DFT results

formula	space group	case	functional	remark	result
Ga3AlAs2Sb2	R3m	-2% strain applied along the [1-100] axis	LDA	-	E(ε) − E(0) 2.591 meV atom⁻¹; uniaxial stress (tension positive) -1.768 GPa
TlInAl2Br8	R-3	-	r2SCAN+rVV10 shifted to the HSE06 gap	-	n∞ 1.92; optical dielectric constant 3.67; index of refraction at 589 nm 1.97; birefringence in the long-wavelength limit 0.010; birefringence (λ = 589 nm) 0.011; constringence 22
MgZnO2	Pna21	-	r2SCAN	-	B/G 2.97; longitudinal elastic wave velocity (vl) 6.80 km/s; transverse sound velocity 3.28 km/s; mean sound speed 3.68 km/s; Debye temperature θD 482 K; lower limit of lattice thermal conductivity 1.4 W/(m K)
LaCoH6	R-3m	-	r2SCAN	-	ΔE_hull 0.0 meV atom⁻¹; cohesive energy per atom 3.30 eV/atom; crystallographic density Dx 5.02 g/cm3
Sr2ZnSnN	P21/m	-	r2SCAN+rVV10	-	rigidity modulus 26.8 GPa; E-modulus 67.8 GPa; Poisson ratio (ν) 0.27; crystallographic density Dx 4.94 g/cm3; K 47.9 GPa; universal elastic anisotropy (AU) 0.25
La3NiPt	P21/m	-	r2SCAN	-	ωp 2.30 eV; root-mean-square Fermi velocity 2.71 ×10⁵ m/s; ρλ 27.4 ×10⁻¹⁶ Ω m²; lowest plasma frequency ωp 1.88 eV; maximum plasma energy ħω_p 2.82 eV; figure of merit ρλ along the optimal transport axis 19.3 ×10⁻¹⁶ Ω m²
cubic BaSnO3	Pm-3m	interstitial H, in the growth that favours it most	r2SCAN with HSE06 band edges	-	energy of formation for net charge +1 with the electron chemical potential at the VBM -1.33 eV
ZrCoPtZn	F-43m	at the lattice parameters of ZrCoNiZn	PBEsol+SOC	-	magnetic moment 0.2 μB per atom
TaCu2Zn	P4/mmm	-	r2SCAN	-	unscreened Drude ħω_p 7.08 eV; lowest of the three principal unscreened plasma energies 5.93 eV; lowest plasmon energy ħω_pl 16.40 eV; plasmonic FOM (−Re ε/Im ε) at 633 nm 0.89; total solar absorptance of an opaque surface 33 %; T_lum (film thickness 10 nm) 50 %
C6H17GeN3S3	P-1	-	r2SCAN+rVV10	-	number of electrons in occupied 2p states per N atom 3.5; centre of gravity of the occupied N 2p states with respect to the top of the valence band -6.93 eV; number of electrons in occupied 1s states per H atom 0.6; centre of gravity of the occupied H 1s states with respect to the top of the valence band -6.27 eV; number of electrons in occupied 4s states per Ge atom 1.2; centre of gravity of the occupied Ge 4s states with respect to the top of the valence band -9.53 eV
Cs2Li2TiTe4	C222	-	r2SCAN+rVV10	-	average electron effective mass 2.00 m₀
HgP2	Pna21	-	r2SCAN shifted to the HSE06 gap	-	calculated absorption edge offset above Eg 0.21 eV; direct absorption edge (α = 10 μm⁻¹) 2.32 eV; linear absorption coefficient (direct transitions, 589 nm) 0.78 per μm; η_max of an ideal 0.5 μm thick solar cell (direct transitions only) 18.3 %
Y4In5Ga2	P2/m	-	r2SCAN	-	electric field gradient (EFG) Vzz at gallium nuclei 1.72 ×10²¹ V/m²; EFG asymmetry parameter η at the Ga site 0.97; unsigned quadrupole coupling constant (QCC) of Ga 7.13 MHz; max. NQR freq. (Ga) 4.09 MHz
ScZrAu2Ga2	P-6m2	-	r2SCAN	-	number of electrons in occupied 4s states per Ga atom 1.2; occupied Ga 4s band center relative to the Fermi level -6.97 eV; number of electrons in occupied 4p states per Ga atom 2.6; occupied Ga 4p band center relative to the Fermi level -3.07 eV
BiCuO2	P21/m	electrons in the conduction band	r2SCAN with spin–orbit coupling	The undoped crystal's own electrons and holes change the coefficient by 10 μV/K or more up to 10¹⁸ per cm³ at 900 K, and the second set's often at heavier doping and lower temperature too. Those values hang on the gap, and on giving electrons and holes the same relaxation time. r2SCAN usually makes a gap too narrow. HSE06 gives these bands a gap of 1.75 eV	thermopower at room temperature for a doping level of 1e+18 cm⁻³ -400 μV/K; thermopower at room temperature for a doping level of 1e+19 cm⁻³ -210 μV/K; thermopower at room temperature for a doping level of 1e+20 cm⁻³ -68 μV/K
AgPt2Se3	P-3m1	-	r2SCAN	without LO-TO splitting	ω_max(Γ) 235 cm-1
Hf3ZrN	Pm-3m	-	r2SCAN	-	CIELAB lightness 76; CIE a* 4; CIELAB b* 3; colour coordinate C* (CIELAB) 5
Sr3CaMg8	R3m	-	r2SCAN	-	CIELAB lightness 90; CIE a* -2; CIELAB b* 21; colour coordinate C* (CIELAB) 21
Na2ScO6I	R-3	-	rVV10	without LO-TO splitting	ω_max(Γ) 746 cm-1
BaAg2CuF6	P21/c	-	r2SCAN	-	shortest Cu–F bond length 1.89 angstrom; shortest Ag–F bond length 2.34 angstrom; shortest Ba–F bond length 2.56 angstrom
Be2GeO4	Pc	-	HSE06	-	calculated band-gap energy 6.0 eV
ZrRhAs	F-43m	-	PET-OMat-S (machine-learned potential)	-	G_VRH 55.59 GPa; Young's modulus (Voigt–Reuss–Hill average) 147.7 GPa; elastic constant C11 198.6 GPa; elastic constant C12 115.9 GPa; elastic constant C44 67.78 GPa; Poisson's ratio (Voigt–Reuss–Hill average) 0.328
Cs3LiIrO4	C2/c	-	r2SCAN	-	ΔE_hull 0.0 meV atom⁻¹; cohesive energy per atom 3.93 eV/atom; crystallographic density Dx 5.94 g/cm3; energy of formation including the spin-orbit interaction -1.479 eV/atom
LiCrP2S6	C2/c	-	r2SCAN+rVV10	-	rigidity modulus 17.5 GPa; E-modulus 42.8 GPa; Poisson ratio (ν) 0.22; crystallographic density Dx 2.55 g/cm3; K 20.9 GPa; universal elastic anisotropy (AU) 3.5